Formula; Symmetry; Method; Result
PuO2; Fm-3m; r2SCAN meta-GGA; first-neighbor distance r(Pu–O) 2.34 Å
Ba3 Pd2; R3̄c; r2SCAN meta-GGA; first-neighbor distance r(Ba–Pd) 3.20 Å
Er1 Li3 Se6 Tb2; C2/m; r2SCAN meta-GGA; "first-neighbor distance r(Er–Se) 2.83 Å; first-neighbor distance r(Li–Se) 2.83 Å; first-neighbor distance r(Tb–Se) 2.86 Å"
C₁₅H₁₃BrO₃S; P2₁; r2SCAN+rVV10; "first-neighbor distance r(C–H) 1.08 Å; first-neighbor distance r(C–O) 1.24 Å; smallest carbon–carbon separation d_min 1.35 Å; first-neighbor distance r(C–S) 1.70 Å; first-neighbor distance r(C–Br) 1.89 Å"
Sb1 Te4 Y5; I4/mmm; r2SCAN+rVV10; "first-neighbor distance r(Y–Sb) 2.95 Å; first-neighbor distance r(Y–Te) 3.06 Å"
Cr1 O12 Re2 Sr4; R3̄m; r2SCAN+U; "first-neighbor distance r(Re–O) 1.83 Å; first-neighbor distance r(Cr–O) 1.97 Å; first-neighbor distance r(Sr–O) 2.63 Å"
K2NaCrCl6; Fm-3m; r2SCAN+U+rVV10; "first-neighbor distance r(Cr–Cl) 2.34 Å; first-neighbor distance r(Na–Cl) 2.64 Å; first-neighbor distance r(K–Cl) 3.53 Å"
Ge2 K3 Nb3 O13; P6̄2m; r2SCAN meta-GGA; "first-neighbor distance r(Ge–O) 1.72 Å; first-neighbor distance r(Nb–O) 1.95 Å; first-neighbor distance r(K–O) 2.69 Å"
cubic double perovskite Sr₂ScTaO₆; -; r2SCAN meta-GGA; "first-neighbor distance r(Ta–O) 1.98 Å; first-neighbor distance r(Sc–O) 2.07 Å; first-neighbor distance r(Sr–O) 2.86 Å"
Sc4IrAg; F-43m; r2SCAN meta-GGA; "first-neighbor distance r(Sc–Ir) 2.63 Å; smallest silver–silver separation d_min 2.95 Å; first-neighbor distance r(Sc–Ag) 2.98 Å"
TaV(PO4)3; R3c; r2SCAN+U; "first-neighbor distance r(P–O) 1.51 Å; first-neighbor distance r(V–O) 1.90 Å; first-neighbor distance r(Ta–O) 1.94 Å"
Ba3 O9 Pb1 Zr2; P3̄m1; r2SCAN meta-GGA; "first-neighbor distance r(Zr–O) 2.09 Å; first-neighbor distance r(Pb–O) 2.16 Å; first-neighbor distance r(Ba–O) 2.98 Å"
Ag1 Al1 Ga1; I4mm; r2SCAN meta-GGA; "first-neighbor distance r(Ag–Al) 2.82 Å; first-neighbor distance r(Ga–Al) 2.86 Å"
Mn(OH)Br; P63mc; r2SCAN+U+rVV10; "first-neighbor distance r(O–H) 0.97 Å; first-neighbor distance r(Mn–O) 2.19 Å; first-neighbor distance r(H–Br) 2.70 Å"
Fe1 Nb2 Ru1 Sb2; Pm; r2SCAN meta-GGA; "first-neighbor distance r(Nb–Fe) 2.53 Å; first-neighbor distance r(Fe–Sb) 2.56 Å; first-neighbor distance r(Nb–Ru) 2.62 Å; first-neighbor distance r(Ru–Sb) 2.64 Å"
TaNb2B6; P6/mmm; r2SCAN meta-GGA; "smallest boron–boron separation d_min 1.78 Å; first-neighbor distance r(Nb–B) 2.44 Å; first-neighbor distance r(Ta–B) 2.44 Å"